Formula & Symmetry & Functional & Real part of the dielectric function at 633 nm & ε″(633 nm) \\
\hline
LaZrTaIr$_2$ & I-4m2 & r²SCAN & 2.4 & 22 \\